Computed values

When SrBaTi2O6 (P4/mmm) is calculated with MACE-MPA-0 (machine-learned potential), the cell volume V is 126.8 Å³ and the number of atoms in the cell is 10.

We ran PBEsol on GaAl3O4 (C2) and found that its cell volume V (16 atoms) is 205.0 Å³.

We ran LDA on VSi (Fm-3m) and found that its cell volume V (Z = 4) is 110.0 Å³ and its volume per atom is 13.75 Å³.

We ran TM on FeAs2 (iron diarsenide) (Pnnm) and found that its cell volume V is 87.74 Å³ and its number of atoms in the cell is 6.

We ran r2SCAN on MgCdSeTe (I212121) and found that its cell volume V is 493.7 Å³ and its number of atoms in the cell is 16.

We ran LAK on Sr2Si5N8 (Pmn21) and found that its cell volume V is 366.6 Å³, its number of formula units Z is 2 and its volume per atom is 12.22 Å³.

When TlInBr2 (Pmma) is calculated with optB86b-vdW, the cell volume V is 260.8 Å³, the number of atoms in the cell is 8 and the volume per atom is 32.60 Å³.

We ran r2SCAN on Y5Ge2O12 (C2/m) and found that its cell volume V is 482.2 Å³ and its number of atoms in the cell is 38.

We ran HSEsol on SnHgCdGeAs4 (I-4) and found that its cell volume V is 416.1 Å³ and its number of atoms in the cell is 16.

When InS (Pnnm) is calculated with PBEsol (remark: doubtful: it relaxed to a cell whose proportions differ from the given one's by over 8%), the cell volume V (Z = 4) is 184.6 Å³.

When MoTlF4 (C2/c) is calculated with r2SCAN+U, the cell volume V (24 atoms) is 395.0 Å³.

We ran r2SCAN on HgAu2Eu (Cmcm) and found that its cell volume V (Z = 4) is 369.8 Å³ and its volume per atom is 23.11 Å³.